crystal & theory & remark & result & experiment \\
\hline
cubic SiGe(110) covered by cubic Ba$_2$MgWO$_6$(100), fit 2 & r²SCAN+rVV10 with HSE06 band edges & - & valence offset (film less substrate) -4.00 eV; conduction offset (film less substrate) -0.716 eV & - \\
orthorhombic V$_2$MoO$_8$(010) covered by fluorite CaF$_2$(110) & r²SCAN+rVV10 with HSE06 band edges & - & valence offset (film less substrate) -2.14 eV; conduction offset (film less substrate) 5.40 eV & - \\
tetragonal CdZnTe$_2$(100) [zincblende (110)] covered by monoclinic Ga$_2$Se$_3$(010) & r²SCAN+rVV10 with HSE06 band edges & - & valence offset (film less substrate) -0.20 eV; conduction offset (film less substrate) 0.33 eV & - \\
γ-Sr$_2$GeSe$_4$(100) covered by eulytite-type Bi$_4$Ge$_3$O$_{12}$(110) & r²SCAN+rVV10 with HSE06 band edges & - & valence offset (film less substrate) -0.99 eV & - \\
fluorite ThO$_2$(111) covered by orthorhombic BaCO$_3$(100) & r²SCAN+rVV10 with HSE06 band edges & - & valence offset (film less substrate) -0.34 eV; conduction offset (film less substrate) -0.11 eV & - \\
X$_1$-La$_2$SiO$_5$(010) covered by monoclinic HfO$_2$(11$\bar{1}$) & r²SCAN+rVV10 with HSE06 band edges & - & valence offset (film less substrate) 0.18 eV; conduction offset (film less substrate) -0.40 eV & - \\
ferroelectric orthorhombic ZrO$_2$(110) covered by cubic PbSe(110) & r²SCAN+rVV10 with HSE06 band edges & - & valence offset (film less substrate) 3.00 eV & - \\
tetragonal CuInS$_2$(110) covered by cubic CuBr(110) & r²SCAN+rVV10 with HSE06 band edges & this method missed its lab check & valence offset (film less substrate) -0.49 eV; conduction offset (film less substrate) 0.51 eV & - \\
I41/amd TiO2(101) on C2221 BaNb2O6(010) & r²SCAN+rVV10 with HSE06 band edges & - & valence offset (film less substrate) 0.274 eV; conduction offset (film less substrate) -0.476 eV & - \\
chalcopyrite ZnSnSb$_2$(110) covered by trigonal SrSb$_2$O$_6$(10$\bar{1}$1) & r²SCAN+rVV10 with HSE06 band edges & - & valence offset (film less substrate) -3.68 eV; conduction offset (film less substrate) 0.81 eV & - \\
cubic Cu$_3$TaSe$_4$(100) covered by orthorhombic Au$_2$O$_3$(110) & r²SCAN+rVV10 with HSE06 band edges & - & valence offset (film less substrate) -0.36 eV; conduction offset (film less substrate) -0.25 eV & - \\
orthorhombic YF$_3$(010) covered by orthorhombic Sc$_2$Se$_3$(001) & r²SCAN+rVV10 with HSE06 band edges & - & valence offset (film less substrate) 6.05 eV; conduction offset (film less substrate) -3.02 eV & - \\
pyrochlore Lu$_2$Sn$_2$O$_7$(110) covered by wolframite InNbO$_4$(110) & r²SCAN+rVV10 with HSE06 band edges & - & valence offset (film less substrate) -0.11 eV; conduction offset (film less substrate) 0.31 eV & - \\
cubic PbSe(100) covered by TiO$_2$(100) [P4$_2$/mnm] & r²SCAN+rVV10 with HSE06 band edges & - & valence offset (film less substrate) -3.07 eV & - \\
orthorhombic InS(100) covered by cubic NaCl(110) & r²SCAN+rVV10 with HSE06 band edges & - & valence offset (film less substrate) -1.63 eV; conduction offset (film less substrate) 3.17 eV & - \\
orthorhombic PbZrO$_3$(001) covered by tetragonal SnF$_4$(001) & r²SCAN+rVV10 with HSE06 band edges & - & valence offset (film less substrate) -4.52 eV; conduction offset (film less substrate) -2.51 eV & - \\
cubic CdTe(110) covered by hexagonal CdS(11$\bar{2}$0) & r²SCAN+rVV10 with HSE06 band edges & - & valence offset (film less substrate) -1.01 eV; conduction offset (film less substrate) -0.11 eV & the interface of CdTe with CdS: valence band offset 0.94 eV (in size), conduction band offset 0.03 eV (CdTe's edge is the higher, approximate, actual solar-cell interface) \\
ferroelectric orthorhombic HfO$_2$(110) covered by cubic RbH(110) & r²SCAN+rVV10 with HSE06 band edges & - & valence offset (film less substrate) 1.60 eV; conduction offset (film less substrate) -0.54 eV & - \\
tetragonal Zn$_3$P$_2$(001) covered by tetragonal InGaP$_2$(001) [zincblende (100)] & r²SCAN+rVV10 with HSE06 band edges & - & valence offset (film less substrate) -0.663 eV; conduction offset (film less substrate) -0.0539 eV & - \\
P-AuBr(001) covered by orthorhombic Ag$_2$SO$_4$(001) & r²SCAN+rVV10 with HSE06 band edges & - & valence offset (film less substrate) -0.81 eV; conduction offset (film less substrate) -0.15 eV & - \\
hexagonal WS$_2$(0001) covered by orthorhombic SiS$_2$(100) & r²SCAN+rVV10 with HSE06 band edges & - & valence offset (film less substrate) -1.49 eV; conduction offset (film less substrate) 0.89 eV & - \\
cubic SiC$_2$N$_4$(110) covered by cubic GaAs(110) & r²SCAN+rVV10 with HSE06 band edges & - & valence offset (film less substrate) 2.76 eV; conduction offset (film less substrate) -1.49 eV & - \\
trigonal BaZnO$_2$(10$\bar{1}$0) covered by tetragonal ScVO$_4$(100) & r²SCAN+rVV10 with HSE06 band edges & - & valence offset (film less substrate) -1.65 eV; conduction offset (film less substrate) -1.49 eV & - \\
P63mc CdS(11-20) on Fd-3m ZnAl2S4(100) & r²SCAN+rVV10 with HSE06 band edges & - & valence offset (film less substrate) -0.0952 eV; conduction offset (film less substrate) -1.32 eV & - \\
trigonal SiO$_2$(10$\bar{1}$0) covered by rhombohedral BiAlO$_3$(11$\bar{2}$0) & r²SCAN+rVV10 with HSE06 band edges & - & valence offset (film less substrate) 1.49 eV; conduction offset (film less substrate) -2.70 eV & - \\
I-42d MgGeAs2(110) on I-42d ZnGeAs2(110) & r²SCAN+rVV10 with HSE06 band edges & not checked against measurements & valence offset (film less substrate) -0.37 eV; conduction offset (film less substrate) 0.12 eV & - \\
PbFCl-type BaHCl(001) covered by β-Zr$_2$N$_2$S(0001) & r²SCAN+rVV10 with HSE06 band edges & - & valence offset (film less substrate) 1.04 eV; conduction offset (film less substrate) -1.96 eV & - \\
hexagonal Ba$_4$Ta$_2$O$_9$(0001) covered by monoclinic As$_2$Te$_3$(100) & r²SCAN+rVV10 with HSE06 band edges & - & valence offset (film less substrate) 1.28 eV; conduction offset (film less substrate) -3.65 eV & - \\
orthorhombic GeS(100) covered by orthorhombic Cs$_2$P$_3$(111) & r²SCAN+rVV10 with HSE06 band edges & - & valence offset (film less substrate) 0.86 eV; conduction offset (film less substrate) 0.56 eV & - \\
Fm-3m KBr(100) on P42/mnm MnF2(100), fit 2 & r²SCAN+rVV10 with HSE06 band edges & - & valence offset (film less substrate) -0.121 eV; conduction offset (film less substrate) 0.578 eV & - \\
Pnnm In4Te3(100) on P42/mnm MgF2(100) & r²SCAN+rVV10 with HSE06 band edges & - & valence offset (film less substrate) 6.32 eV; conduction offset (film less substrate) -2.85 eV & - \\
chalcopyrite CuAlTe$_2$(110) covered by rock-salt LiI(110) & r²SCAN+rVV10 with HSE06 band edges & - & valence offset (film less substrate) -1.82 eV; conduction offset (film less substrate) 1.03 eV & - \\